First-principles data

Q: What does hybrid DFT (HSE06) give for ordered Sn0.4Si0.6 [C2/m, No. 12]?
A: The conventional cell volume (20 atoms) is 504.9 Å³.

Q: What does DFT (PBEsol) give for HfCu4Pt [F-43m, No. 216]?
A: The conventional cell volume (Z = 4) is 313.6 Å³ and the volume per atom is 13.06 Å³.

Task: estimate the rVV10 result for MoVTe4 [Cm].
Answer: conventional cell volume (12 atoms) 310.2 Å³ and volume per atom 25.85 Å³

Q: What does DFT (r2SCAN) give for Gd2Mn2Ni5Cu3 [Cmcm]?
A: The conventional cell volume is 694.1 Å³ and the number of formula units Z is 4.

Task: estimate the rigid-ion Morse (force field) result for TiSiO4 [P-421m, No. 113].
Answer: conventional cell volume (Z = 2) 112.6 Å³ and volume per atom 9.385 Å³

Q: What does hybrid DFT (HSE06) give for CaTiO3 [Imma, No. 74]?
A: The conventional cell volume is 222.4 Å³, the number of atoms in the cell is 20 and the volume per atom is 11.12 Å³.

Q: What does PBE+D3(BJ) give for WS2 [P63/mmc, No. 194]?
A: The conventional cell volume is 104.5 Å³, the number of formula units Z is 2 and the volume per atom is 17.41 Å³.

Q: What does MACE-MPA-0 (machine-learned potential) give for NaLi2As [R3m]?
A: The conventional cell volume (hexagonal axes, 12 atoms) is 260.0 Å³.

Task: estimate the SCAN result for tetragonal CsPb2Br5.
Answer: conventional cell volume (32 atoms) 1114 Å³

Q: What does DFT (r2SCAN) give for Mg2CdZn2S5 [I-4m2, No. 119]?
A: The conventional cell volume (20 atoms) is 437.6 Å³.

Q: What does r2SCAN+rVV10 give for Ba2LiMgAu4Zn4 [C2/m, No. 12]?
A: The conventional cell volume (Z = 2) is 523.9 Å³.

Q: What does PET-MAD-S 1.6 (machine-learned potential) give for VSiC2 [P3m1, No. 156]?
A: The conventional cell volume is 87.36 Å³ and the number of atoms in the cell is 8.